First-principles data

SrCaHgIn7 [P4mm] by r2SCAN => unit-cell volume 281.2 Å³, number of formula units Z 1, volume per atom 28.12 Å³
tetragonal AuCsI3 perovskite by PBE0 => unit-cell volume (20 atoms) 894.8 Å³
ScSbSe2Te [R3m] by PBE+D3(BJ) => unit-cell volume (hexagonal axes, Z = 3) 398.8 Å³, volume per atom 26.59 Å³
WCaSrBaO6 [F-43m] by r2SCAN => unit-cell volume 583.6 Å³, number of formula units Z 4
ScHf2ZrTaC5 [R3m] by r2SCAN => unit-cell volume (hexagonal axes) 369.6 Å³, number of atoms in the cell 30
Ga3K [I-4m2] by r2SCAN => unit-cell volume (Z = 6) 570.0 Å³, volume per atom 23.75 Å³
MgHg3Te4 [R3m] by PET-OMAD-S (machine-learned potential) => unit-cell volume (hexagonal axes) 823.1 Å³, number of formula units Z 3
ordered Hf0.5Ti0.5N [P4/mmm] by PW91 => unit-cell volume 43.14 Å³, number of atoms in the cell 4